crystal & symmetry & experiment & theory & largest atomic moment [μB] & magnetisation [T] & lead of parallel spins over the best other order [meV per magnetic atom] \\
\hline
Ca3Fe3(AsO4)4 & P21/c, No. 14 & - & r²SCAN+U & 3.42 & 0.00 & -9 \\
FeTe & Cmme, No. 67 & FeTe (P4/nmm): ordered moment = 2.3 μB (for Fe, approximate) & r²SCAN+rVV10 & 3.06 & 0.00 & -133.2 \\